Calculated properties

TiVSTe3 (#156) was studied in rVV10, where its conventional cell volume equals 151.9 Å³ and its number of formula units Z equals 1.
B1 zirconium carbide was studied in LAK, where its conventional cell volume equals 106.9 Å³, its number of atoms in the cell equals 8 and its volume per atom equals 13.36 Å³.
Cs3RhF6 (#148) was studied in GAM, where its conventional cell volume (hexagonal axes, Z = 3) equals 672.2 Å³.
TaCu5 (#189) was studied in rev-vdW-DF2, where its conventional cell volume (Z = 1) equals 76.13 Å³ and its volume per atom equals 12.69 Å³.
Within rigid-ion Morse (force field), SnSiO4 (P63) (remark: doubtful) is found to have a conventional cell volume of 270.4 Å³, a number of formula units Z of 2 and a volume per atom of 22.53 Å³.
YNiAlGa (#36) was studied in hybrid DFT (HSE06), where its conventional cell volume equals 278.9 Å³ and its number of formula units Z equals 4.
Hf2Ti2O (#164) was studied in HSEsol, where its conventional cell volume equals 80.16 Å³, its number of formula units Z equals 1 and its volume per atom equals 16.03 Å³.
Within DFT (r2SCAN), LiNdS2 (#129) is found to have a conventional cell volume (8 atoms) of 189.0 Å³ and a volume per atom of 23.63 Å³.